At the r2SCAN level, NaNi4P3 (P4/mmm, tetragonal) shows a unit cell volume of 102.3 Å³ and a number of formula units Z of 1.

According to r2SCAN+rVV10, CsRbGeTe3 (C2/m, monoclinic) has a unit cell volume (Z = 4) of 1022 Å³.

At the r2SCAN+rVV10 level, Zn2TeSe (P-4m2, tetragonal) shows a unit cell volume of 101.1 Å³ and a number of formula units Z of 1.

According to r2SCAN, CsCNSe (Pnma) has a unit cell volume (Z = 4) of 453.2 Å³.

According to r2SCAN+rVV10, K2SeCl4 (I4/mmm, tetragonal) has a unit cell volume (14 atoms) of 401.9 Å³.

According to r2SCAN, Os4Al4Ge3 (P-4c2, tetragonal) has a unit cell volume of 646.8 Å³, a number of atoms in the cell of 44 and a volume per atom of 14.70 Å³.

At the PBEsol level, ScMgPt2 (Fm-3m, cubic) shows a unit cell volume (16 atoms) of 262.1 Å³ and a volume per atom of 16.38 Å³.

According to r2SCAN+U, Ba2CoPtO6 (P-3m1, trigonal) has a unit cell volume (Z = 1) of 141.9 Å³.

At the PBE+U level, In2Mn2O7 (Fd-3m) shows a unit cell volume (Z = 8) of 963.6 Å³.

According to HSE06, Ni2SbAsO8 (Imm2, orthorhombic) has a unit cell volume of 238.2 Å³ and a number of formula units Z of 2.

According to r2SCAN, AgNi2AlO4 (I-42m) has a unit cell volume of 186.0 Å³ and a number of formula units Z of 2.

At the rSCAN level, palmierite-type Ba3Nb2O8 (R-3m) shows a unit cell volume (hexagonal axes, Z = 3) of 675.6 Å³.

At the r2SCAN+rVV10 level, Ag2GeTe2S (Cmc2_1, orthorhombic) shows a unit cell volume of 657.4 Å³ and a number of formula units Z of 4.

According to r2SCAN, AgCuSn2 (P4/mmm, tetragonal) has a unit cell volume of 80.37 Å³, a number of formula units Z of 1 and a volume per atom of 20.09 Å³.

At the r2SCAN level, Pd3Au3Zn2 (P-62m, hexagonal) shows a unit cell volume (Z = 1) of 125.0 Å³.

At the SCAN+rVV10 level, Ca2PdO4 (Cmmm, orthorhombic) shows a unit cell volume (14 atoms) of 198.6 Å³.